Simulation summary

## In4PAs2Sb (space group P-42m)
r²SCAN results
density: 5.383 g/cm³
mean distance to the nearest neighbour: 2.637 Å
lattice constant a: 6.174 Å
lattice constant c: 6.165 Å
mean distance from the In site to its 4 nearest neighbours: 2.674 Å

## HgV2O6 (space group Pbcn)
r2SCAN+rVV10 results
density: 6.55 g/cm³
energy above competing phases: 24 meV/atom
cohesive energy: 5.16 eV/atom